First-principles data

Crystal  Space group  System  Functional  Remark  Result
Ca3Co7B2  R-3m  -  DFT (r2SCAN)  -  formation energy relative to the convex hull 150 meV per atom; cohesive energy of the solid 4.32 eV/atom; Fermi-level density of states 0.63 per eV per atom; unrenormalised electronic heat capacity coefficient 17.9 mJ/(mol K²); D_calc 5.65 g/cm³
YMn2Si2  I4/mmm  -  DFT (r2SCAN)  -  50 K vibrational entropy 5.0 J/(mol K); 100 K vibrational entropy 27.0 J/(mol K); 200 K vibrational entropy 79.0 J/(mol K); 298 K vibrational entropy 120.0 J/(mol K); 600 K vibrational entropy 201.5 J/(mol K); 1000 K vibrational entropy 264.0 J/(mol K)
IrPt2Sb6  P-31m  -  DFT (r2SCAN)  -  formation energy relative to the convex hull 108 meV per atom; cohesive energy of the solid 4.14 eV/atom; Fermi-level density of states 0.32 per eV per atom; unrenormalised electronic heat capacity coefficient 6.93 mJ/(mol K²); D_calc 10.28 g/cm³; spin-orbit-corrected formation energy per atom -0.382 eV/atom
Sr2IrSi2  C2/m  -  DFT (r2SCAN)  -  formation energy relative to the convex hull 91 meV per atom; cohesive energy of the solid 4.65 eV/atom; Fermi-level density of states 0.34 per eV per atom; unrenormalised electronic heat capacity coefficient 4.00 mJ/(mol K²); D_calc 5.89 g/cm³; spin-orbit-corrected formation energy per atom -0.630 eV/atom
Y7ScO12  C2/c  -  DFT (r2SCAN)  -  isochoric heat capacity CV at T = 50 K 42 J/(mol K); isochoric heat capacity CV at T = 100 K 150 J/(mol K); isochoric heat capacity CV at T = 200 K 320 J/(mol K); isochoric heat capacity CV at T = 298 K 400 J/(mol K); isochoric heat capacity CV at T = 600 K 470 J/(mol K); isochoric heat capacity CV at T = 1000 K 488 J/(mol K)
NiMo2O7  C2/c  -  PET-OMat, harmonic, at constant volume, on a structure that the potential relaxed and DFT didn't  -  lattice specific heat Cv at 298 K (harmonic phonons, ML potential) 188 J/(mol K)
Ta2NiSi2 (001)  C2/m  8.0 Å film  PBEsol+DMFT  -  Sommerfeld coefficient γ 6.060 mJ/(mol K²)
Pt2Zn  I4/mmm  -  DFT (r2SCAN)  -  formation energy relative to the convex hull 17 meV per atom; cohesive energy of the solid 4.71 eV/atom; Fermi-level density of states 0.37 per eV per atom; unrenormalised electronic heat capacity coefficient 2.61 mJ/(mol K²); D_calc 17.37 g/cm³; spin-orbit-corrected formation energy per atom -0.407 eV/atom
NiIr4In5  P4/mmm  -  DFT (r2SCAN)  -  formation energy relative to the convex hull 77 meV per atom; cohesive energy of the solid 4.65 eV/atom; Fermi-level density of states 0.37 per eV per atom; unrenormalised electronic heat capacity coefficient 8.6 mJ/(mol K²); D_calc 14.15 g/cm³; spin-orbit-corrected formation energy per atom -0.120 eV/atom
Ca5Ge2As6  Pbam  -  DFT (r2SCAN)  -  formation energy relative to the convex hull 39 meV per atom; cohesive energy of the solid 3.73 eV/atom; Fermi-level density of states 0.03 per eV per atom; unrenormalised electronic heat capacity coefficient 1.0 mJ/(mol K²); D_calc 4.16 g/cm³
Ni5Rh2Cu2  C2/m  -  DFT (r2SCAN)  -  formation energy relative to the convex hull 39 meV per atom; cohesive energy of the solid 4.62 eV/atom; Fermi-level density of states 0.83 per eV per atom; unrenormalised electronic heat capacity coefficient 17.55 mJ/(mol K²); D_calc 9.97 g/cm³
ZrTiSi  P4/nmm  1 + 1 superlattice  PBEsol+DMFT  -  Sommerfeld coefficient γ 5.043 mJ/(mol K²)
YCoNi3Sn6  Cm  -3% biaxial strain in the (001) plane  PBEsol+DMFT  -  Sommerfeld coefficient γ 17.41 mJ/(mol K²)
La2IrGe3  Pmm2  -  DFT (r2SCAN)  -  formation energy relative to the convex hull 44 meV per atom; cohesive energy of the solid 5.33 eV/atom; Fermi-level density of states 0.50 per eV per atom; unrenormalised electronic heat capacity coefficient 7.02 mJ/(mol K²); D_calc 8.21 g/cm³; spin-orbit-corrected formation energy per atom -0.891 eV/atom
Pd3WSe5  R3  -  PBEsol+DMFT  -  Sommerfeld coefficient γ 7.632 mJ/(mol K²)
Mn2NbO3(PO4)  Cm  -  r2SCAN+U  -  50 K vibrational entropy 15 J/(mol K); 100 K vibrational entropy 57 J/(mol K); 200 K vibrational entropy 143 J/(mol K); 298 K vibrational entropy 214 J/(mol K); 600 K vibrational entropy 371 J/(mol K); 1000 K vibrational entropy 502 J/(mol K)
Pd2CuAg6  C2/m  -  DFT (r2SCAN)  -  formation energy relative to the convex hull 62 meV per atom; cohesive energy of the solid 3.27 eV/atom; Fermi-level density of states 0.29 per eV per atom; unrenormalised electronic heat capacity coefficient 6.03 mJ/(mol K²); D_calc 10.6 g/cm³
amorphous Hf50Ba24Si18Zr8 oxynitride with 22% N  -  -  r2SCAN+rVV10  a learned potential made the glass  vibrational contribution to the entropy at 300 K 2.61 k_B per atom; ZPE 69.3 meV per atom
melt-quenched amorphous SiBOxNy (Si:B = 77:23, O:N = 77:23)  -  -  r2SCAN+rVV10  a learned potential made the glass  vibrational contribution to the entropy at 300 K 1.50 k_B per atom; ZPE 112 meV per atom
Hf6P2S  C2/m  -  DFT (r2SCAN)  -  formation energy relative to the convex hull 72 meV per atom; cohesive energy of the solid 6.37 eV/atom; Fermi-level density of states 0.56 per eV per atom; unrenormalised electronic heat capacity coefficient 11.88 mJ/(mol K²); D_calc 11.61 g/cm³; spin-orbit-corrected formation energy per atom -1.053 eV/atom
CoNiRhSe4  Cm  -  PBEsol+DMFT  -  Sommerfeld coefficient γ 15.421 mJ/(mol K²)
Mg2Au8Ga  Immm  -  DFT (r2SCAN)  -  formation energy relative to the convex hull 32 meV per atom; cohesive energy of the solid 3.37 eV/atom; Fermi-level density of states 0.26 per eV per atom; unrenormalised electronic heat capacity coefficient 6.7 mJ/(mol K²); D_calc 14.48 g/cm³; spin-orbit-corrected formation energy per atom -0.315 eV/atom
V5CoRu6  Cmmm  -  DFT (r2SCAN)  -  formation energy relative to the convex hull 29 meV per atom; cohesive energy of the solid 5.75 eV/atom; Fermi-level density of states 0.75 per eV per atom; unrenormalised electronic heat capacity coefficient 21.1 mJ/(mol K²); D_calc 9.59 g/cm³
Cu5Sn4 with Pb on 4 of 12 Sn sites  -  -  DFT (r2SCAN)  -  volumetric change from elements to compound -5.43 %; ΔHf 0.0238 eV/atom; ΔE vs. competing phases 0.0545 eV/atom